Computed values

With PBEsol, we obtain for RuRhZnSn in F-43m (remark: without LO-TO splitting) a highest zone-center phonon of 211 cm⁻¹.